First-principles data

We ran r2SCAN+rVV10 on the titanium vanadium tin silicide Ti₄VSn₂Si (I4/mcm) and found that its largest site-resolved magnetic moment is 1.39 μ_B, its magnetization is 0.00 T, its modulus of the electron spin polarization P(EF) is 0.00 % and its energetic preference for ferromagnetism over the lowest-lying alternative ordering is -95 meV per magnetic atom.

We ran r2SCAN+rVV10 on SbTeO₃Cl (Pnma) and found that its elastic constant C44 is 3.6 GPa, its elastic constant C55 is 29.8 GPa and its elastic constant C66 is 11.6 GPa.

When Ba3Ca4Mg (P4/mmm) is calculated with DFT-r2SCAN, the product of resistivity and electron mean free path along the least favourable axis is 819 ×10⁻¹⁶ Ω m².

We ran DFT-HSE06 on MgSc2NbO5N (P1) and found that its calculated Eg (direct) is 4.66 eV and its calculated Eg^SOC is 4.52 eV.

We ran r2SCAN with HSE06 band edges on an In antisite on the Cu site in copper indium gallium oxide Cu₂InGaO₄ (P3̄m1) (optimal growth conditions for forming the defect) (remark: further charges may be stable) and found that its formation energy with the Fermi level at midgap is 2.45 eV.

We ran DFT-r2SCAN on Sr₃Ag₂ intermetallic (R3̄) and found that its L* value is 83, its CIELAB a* is 5, its b* (CIELAB color) is 4 and its C* value in CIELAB color space is 6.

When a (101)-oriented surface of barium palladium antimonide BaPd₂Sb₂ (P4/nmm) (outermost layer PdSb, subsurface PdSb and 2 Ba) is calculated with DFT-r2SCAN, the vacuum work function is 4.4 eV.

When Mg30CoFeO32 (P4/mmm) is calculated with r2SCAN+U shifted to the HSE06 gap, the refractive index perpendicular to the c axis at 589 nm is 1.74 and the n (E ∥ c, λ = 589 nm) is 1.75.